Q: What does r2SCAN give for Ca3SiO in Pm-3m, #221?
A: The aggregate compressional wave velocity V_P is 7.335 km s⁻¹, the shear sound speed (polycrystalline) is 4.623 km s⁻¹ and the Debye temperature Θ_D from the average sound velocity is 550.3 K.

Q: What does PBEsol give for CrMnPt4Al2 in P4/mmm, #123 (remark: not the ground state)?
A: The aggregate compressional wave velocity V_P is 4.746 km s⁻¹, the shear sound speed (polycrystalline) is 2.408 km s⁻¹ and the Debye temperature Θ_D from the average sound velocity is 332.0 K.